crystal & space group & case & theory & remark & result \\
\hline
NbCoSn half-Heusler & - & hole carriers & HSE06 with spin–orbit coupling & - & peak relaxation-time-normalized power factor at 300 K 66 ×10¹⁰ W/(m K² s); peak relaxation-time-normalized power factor at 600 K 140 ×10¹⁰ W/(m K² s); peak relaxation-time-normalized power factor at 900 K 170 ×10¹⁰ W/(m K² s) \\
BaSrNF & R3m & electrons & HSE06 with spin–orbit coupling & - & peak relaxation-time-normalized power factor at 300 K 12 ×10¹⁰ W/(m K² s); peak relaxation-time-normalized power factor at 600 K 37 ×10¹⁰ W/(m K² s); peak relaxation-time-normalized power factor at 900 K 68 ×10¹⁰ W/(m K² s) \\
KSr(CO$_{3}$)F (potassium strontium carbonate fluoride) & P$\bar{6}$m2, No. 187 & electrons in the conduction band & HSE06 with spin–orbit coupling & - & peak relaxation-time-normalized power factor at 300 K 3.3 ×10¹⁰ W/(m K² s); peak relaxation-time-normalized power factor at 600 K 9.1 ×10¹⁰ W/(m K² s); peak relaxation-time-normalized power factor at 900 K 16 ×10¹⁰ W/(m K² s) \\
Hf3 N2 O3 & Cm, No. 8 & hole carriers & r2SCAN with spin–orbit coupling & - & peak relaxation-time-normalized power factor at 300 K 18 ×10¹⁰ W/(m K² s); peak relaxation-time-normalized power factor at 600 K 33 ×10¹⁰ W/(m K² s); peak relaxation-time-normalized power factor at 900 K 42 ×10¹⁰ W/(m K² s) \\
Ca3 Ge2 P4 & P2$_{1}$/c, No. 14 & electrons in the conduction band & r2SCAN with spin–orbit coupling & The undoped crystal's own electrons and holes change the coefficient by 10 μV/K or more up to 10¹⁸ per cm³ at 900 K, and the second set's often at heavier doping and lower temperature too. Those values hang on the gap, and on giving electrons and holes the same relaxation time. r2SCAN usually makes a gap too narrow. HSE06 gives these bands a gap of 1.37 eV & maximum S²σ/τ at 300 K for abs(S) ≥ 100 μV/K 11 ×10¹⁰ W/(m K² s) \\
O13 P4 Y2 & C222$_{1}$, No. 20 & electrons in the conduction band & r2SCAN with spin–orbit coupling & - & peak relaxation-time-normalized power factor at 300 K 3.1 ×10¹⁰ W/(m K² s); peak relaxation-time-normalized power factor at 600 K 7.9 ×10¹⁰ W/(m K² s); peak relaxation-time-normalized power factor at 900 K 11 ×10¹⁰ W/(m K² s) \\
Mo2 Se1 Te3 & P3m1, No. 156 & electrons in the conduction band & r2SCAN with spin–orbit coupling & The undoped crystal's own electrons and holes change the coefficient by 10 μV/K or more up to 10¹⁸ per cm³ at 600 K and up to 10¹⁹ at 900 K, and the second set's often at heavier doping and lower temperature too. Those values hang on the gap, and on giving electrons and holes the same relaxation time. r2SCAN usually makes a gap too narrow. HSE06 gives these bands a gap of 0.95 eV & peak relaxation-time-normalized power factor at 300 K 15 ×10¹⁰ W/(m K² s); peak relaxation-time-normalized power factor at 600 K 35 ×10¹⁰ W/(m K² s); peak relaxation-time-normalized power factor at 900 K 47 ×10¹⁰ W/(m K² s) \\
MgSe$_{2}$O$_{5}$ (magnesium diselenite) & Pbcn, No. 60 & electrons in the conduction band & r2SCAN with spin–orbit coupling & - & peak relaxation-time-normalized power factor at 300 K 4.9 ×10¹⁰ W/(m K² s); peak relaxation-time-normalized power factor at 600 K 11 ×10¹⁰ W/(m K² s); peak relaxation-time-normalized power factor at 900 K 16 ×10¹⁰ W/(m K² s) \\
Br5 Rb1 Sn2 & I4/mcm, No. 140 & electrons in the conduction band & r2SCAN with spin–orbit coupling & - & peak relaxation-time-normalized power factor at 300 K 7.3 ×10¹⁰ W/(m K² s); peak relaxation-time-normalized power factor at 600 K 16 ×10¹⁰ W/(m K² s); peak relaxation-time-normalized power factor at 900 K 29 ×10¹⁰ W/(m K² s) \\
greenockite (cadmium sulphide) & - & electrons in the conduction band & HSE06 with spin–orbit coupling & - & peak relaxation-time-normalized power factor at 300 K 1.7 ×10¹⁰ W/(m K² s); peak relaxation-time-normalized power factor at 600 K 4.6 ×10¹⁰ W/(m K² s); peak relaxation-time-normalized power factor at 900 K 8.3 ×10¹⁰ W/(m K² s) \\
Cu2 Ge1 Hg1 S3 Te1 & Cm, No. 8 & electrons in the conduction band & r2SCAN with spin–orbit coupling & The undoped crystal's own electrons and holes change the coefficient by 10 μV/K or more up to 10¹⁹ per cm³ at 600 K and up to 10¹⁹ at 900 K, and the second set's often at heavier doping and lower temperature too. Those values hang on the gap, and on giving electrons and holes the same relaxation time. r2SCAN usually makes a gap too narrow. HSE06 gives these bands a gap of 0.80 eV & peak relaxation-time-normalized power factor at 300 K 2.4 ×10¹⁰ W/(m K² s); peak relaxation-time-normalized power factor at 600 K 9.0 ×10¹⁰ W/(m K² s); peak relaxation-time-normalized power factor at 900 K 19 ×10¹⁰ W/(m K² s) \\
X2-YSO & - & electrons in the conduction band & HSE06 with spin–orbit coupling & - & peak relaxation-time-normalized power factor at 300 K 3.0 ×10¹⁰ W/(m K² s); peak relaxation-time-normalized power factor at 600 K 7.7 ×10¹⁰ W/(m K² s); peak relaxation-time-normalized power factor at 900 K 12 ×10¹⁰ W/(m K² s) \\
Ag3 Cs1 S2 & C2/m, No. 12 & electrons in the conduction band & HSE06 with spin–orbit coupling & - & peak relaxation-time-normalized power factor at 300 K 2.1 ×10¹⁰ W/(m K² s); peak relaxation-time-normalized power factor at 600 K 5.6 ×10¹⁰ W/(m K² s); peak relaxation-time-normalized power factor at 900 K 9.9 ×10¹⁰ W/(m K² s) \\
Sn2TeS6 & P-31m & electrons & r2SCAN with spin–orbit coupling & The undoped crystal's own electrons and holes change the coefficient by 10 μV/K or more up to 10¹⁸ per cm³ at 900 K, and the second set's often at heavier doping and lower temperature too. Those values hang on the gap, and on giving electrons and holes the same relaxation time. r2SCAN usually makes a gap too narrow. HSE06 gives these bands a gap of 1.36 eV & peak relaxation-time-normalized power factor at 300 K 19 ×10¹⁰ W/(m K² s); peak relaxation-time-normalized power factor at 600 K 51 ×10¹⁰ W/(m K² s); peak relaxation-time-normalized power factor at 900 K 76 ×10¹⁰ W/(m K² s) \\
C4 N5 Rb1 & P2$_{1}$/c, No. 14 & electrons in the conduction band & r2SCAN with spin–orbit coupling & The electrons are so heavy that they may hop rather than move in bands, which the calculation assumes & peak relaxation-time-normalized power factor at 300 K 4.2 ×10¹⁰ W/(m K² s); peak relaxation-time-normalized power factor at 600 K 4.2 ×10¹⁰ W/(m K² s); peak relaxation-time-normalized power factor at 900 K 3.8 ×10¹⁰ W/(m K² s) \\
ZnO (zinc oxide) & P6$_{3}$mc, No. 186 & electrons in the conduction band & HSE06 with spin–orbit coupling & - & peak relaxation-time-normalized power factor at 300 K 2.0 ×10¹⁰ W/(m K² s); peak relaxation-time-normalized power factor at 600 K 5.6 ×10¹⁰ W/(m K² s); peak relaxation-time-normalized power factor at 900 K 10 ×10¹⁰ W/(m K² s) \\
Ga$_{2}$S$_{3}$ (gallium(III) sulfide) & R$\bar{3}$m, No. 166 & electrons in the conduction band & r2SCAN with spin–orbit coupling & The undoped crystal's own electrons and holes change the coefficient by 10 μV/K or more up to 10¹⁸ per cm³ at 600 K and up to 10¹⁹ at 900 K, and the second set's often at heavier doping and lower temperature too. Those values hang on the gap, and on giving electrons and holes the same relaxation time. r2SCAN usually makes a gap too narrow & peak relaxation-time-normalized power factor at 300 K 7.4 ×10¹⁰ W/(m K² s); peak relaxation-time-normalized power factor at 600 K 21 ×10¹⁰ W/(m K² s); peak relaxation-time-normalized power factor at 900 K 40 ×10¹⁰ W/(m K² s) \\
Mg2 N3 Ta1 & C2/m, No. 12 & hole carriers & HSE06 with spin–orbit coupling & - & peak relaxation-time-normalized power factor at 300 K 12 ×10¹⁰ W/(m K² s); peak relaxation-time-normalized power factor at 600 K 36 ×10¹⁰ W/(m K² s); peak relaxation-time-normalized power factor at 900 K 61 ×10¹⁰ W/(m K² s) \\
PtAu2F6 & P21/c & holes & r2SCAN with spin–orbit coupling & The undoped crystal's own electrons and holes change the coefficient by 10 μV/K or more up to 10¹⁹ per cm³ at 600 K and up to 10²⁰ at 900 K, and the second set's often at heavier doping and lower temperature too. Those values hang on the gap, and on giving electrons and holes the same relaxation time. r2SCAN usually makes a gap too narrow. HSE06 gives these bands a gap of 1.52 eV & peak relaxation-time-normalized power factor at 300 K 20 ×10¹⁰ W/(m K² s); peak relaxation-time-normalized power factor at 600 K 42 ×10¹⁰ W/(m K² s); peak relaxation-time-normalized power factor at 900 K 54 ×10¹⁰ W/(m K² s) \\
Mo2 O11 V2 & R$\bar{3}$m, No. 166 & electrons in the conduction band & r2SCAN with spin–orbit coupling & The undoped crystal's own electrons and holes change the coefficient by 10 μV/K or more up to 10¹⁹ per cm³ at 900 K, and the second set's often at heavier doping and lower temperature too. Those values hang on the gap, and on giving electrons and holes the same relaxation time. r2SCAN usually makes a gap too narrow. HSE06 gives these bands a gap of 1.74 eV & peak relaxation-time-normalized power factor at 300 K 13 ×10¹⁰ W/(m K² s); peak relaxation-time-normalized power factor at 600 K 38 ×10¹⁰ W/(m K² s); peak relaxation-time-normalized power factor at 900 K 55 ×10¹⁰ W/(m K² s) \\
Ba3 Si2 Sr1 & Pmc2$_{1}$, No. 26 & hole carriers & HSE06 with spin–orbit coupling & - & peak relaxation-time-normalized power factor at 300 K 7.3 ×10¹⁰ W/(m K² s); peak relaxation-time-normalized power factor at 600 K 18 ×10¹⁰ W/(m K² s) \\
Cd2 Hg1 S3 & Cc, No. 9 & hole carriers & r2SCAN with spin–orbit coupling & The undoped crystal's own electrons and holes change the coefficient by 10 μV/K or more up to 10¹⁸ per cm³ at 900 K, and the second set's often at heavier doping and lower temperature too. Those values hang on the gap, and on giving electrons and holes the same relaxation time. r2SCAN usually makes a gap too narrow. HSE06 gives these bands a gap of 1.51 eV & peak relaxation-time-normalized power factor at 300 K 16 ×10¹⁰ W/(m K² s); peak relaxation-time-normalized power factor at 600 K 42 ×10¹⁰ W/(m K² s); peak relaxation-time-normalized power factor at 900 K 66 ×10¹⁰ W/(m K² s) \\
Hg(OH)F (mercury(II) hydroxide fluoride) & P2$_{1}$2$_{1}$2$_{1}$, No. 19 & electrons in the conduction band & HSE06 with spin–orbit coupling & - & peak relaxation-time-normalized power factor at 300 K 3.2 ×10¹⁰ W/(m K² s); peak relaxation-time-normalized power factor at 600 K 8.9 ×10¹⁰ W/(m K² s); peak relaxation-time-normalized power factor at 900 K 16 ×10¹⁰ W/(m K² s) \\
WZ indium arsenide & - & hole carriers & r2SCAN with spin–orbit coupling & The undoped crystal's own electrons and holes change the coefficient by 10 μV/K or more up to 10¹⁸ per cm³ at 300 K, up to 10¹⁹ at 600 K and up to 10¹⁹ at 900 K, and the second set's often at heavier doping and lower temperature too. Those values, of which some even have their sign reversed, hang on the gap, and on giving electrons and holes the same relaxation time. r2SCAN usually makes a gap too narrow. HSE06 gives these bands a gap of 0.36 eV & peak relaxation-time-normalized power factor at 300 K 4.8 ×10¹⁰ W/(m K² s); peak relaxation-time-normalized power factor at 600 K 18 ×10¹⁰ W/(m K² s); peak relaxation-time-normalized power factor at 900 K 36 ×10¹⁰ W/(m K² s) \\
Sr$_{2}$NBr (strontium nitride bromide) & R$\bar{3}$m, No. 166 & electrons in the conduction band & HSE06 with spin–orbit coupling & - & peak relaxation-time-normalized power factor at 300 K 13 ×10¹⁰ W/(m K² s); peak relaxation-time-normalized power factor at 600 K 36 ×10¹⁰ W/(m K² s); peak relaxation-time-normalized power factor at 900 K 64 ×10¹⁰ W/(m K² s) \\
Bi2 Ca2 O2 S3 & C2/m, No. 12 & hole carriers & r2SCAN with spin–orbit coupling & - & peak relaxation-time-normalized power factor at 300 K 5.1 ×10¹⁰ W/(m K² s); peak relaxation-time-normalized power factor at 600 K 16 ×10¹⁰ W/(m K² s); peak relaxation-time-normalized power factor at 900 K 27 ×10¹⁰ W/(m K² s) \\
terbium tantalate & No. 13 & p-type conduction & HSE & - & peak relaxation-time-normalized power factor at 300 K 7.0 ×10¹⁰ W/(m K² s); peak relaxation-time-normalized power factor at 600 K 22 ×10¹⁰ W/(m K² s); peak relaxation-time-normalized power factor at 900 K 36 ×10¹⁰ W/(m K² s) \\
CaMoO$_{4}$ (calcium molybdate) & C2/m, No. 12 & hole carriers & r2SCAN with spin–orbit coupling & The holes are so heavy that they may hop rather than move in bands, which the calculation assumes & peak relaxation-time-normalized power factor at 300 K 3.0 ×10¹⁰ W/(m K² s); peak relaxation-time-normalized power factor at 600 K 5.6 ×10¹⁰ W/(m K² s); peak relaxation-time-normalized power factor at 900 K 6.4 ×10¹⁰ W/(m K² s) \\
Ba1 Ca6 O17 V4 & R$\bar{3}$m, No. 166 & hole carriers & r2SCAN with spin–orbit coupling & The holes are so heavy that they may hop rather than move in bands, which the calculation assumes & peak relaxation-time-normalized power factor at 300 K 1.1 ×10¹⁰ W/(m K² s); peak relaxation-time-normalized power factor at 600 K 0.63 ×10¹⁰ W/(m K² s); peak relaxation-time-normalized power factor at 900 K 0.46 ×10¹⁰ W/(m K² s) \\
BaAl$_{2}$O$_{4}$ (barium aluminate) & Ama2, No. 40 & electrons in the conduction band & HSE06 with spin–orbit coupling & - & peak relaxation-time-normalized power factor at 300 K 2.8 ×10¹⁰ W/(m K² s); peak relaxation-time-normalized power factor at 600 K 7.7 ×10¹⁰ W/(m K² s); peak relaxation-time-normalized power factor at 900 K 14 ×10¹⁰ W/(m K² s) \\
Be1 Cd3 Te4 & I$\bar{4}$2m, No. 121 & electrons in the conduction band & r2SCAN with spin–orbit coupling & - & maximum S²σ/τ at 600 K for abs(S) ≥ 100 μV/K 3.8 ×10¹⁰ W/(m K² s) \\
Al1 Cu2 In1 Te4 & I$\bar{4}$2m, No. 121 & electrons in the conduction band & HSE06 with spin–orbit coupling & - & peak relaxation-time-normalized power factor at 300 K 5.1 ×10¹⁰ W/(m K² s); peak relaxation-time-normalized power factor at 600 K 15 ×10¹⁰ W/(m K² s); peak relaxation-time-normalized power factor at 900 K 29 ×10¹⁰ W/(m K² s) \\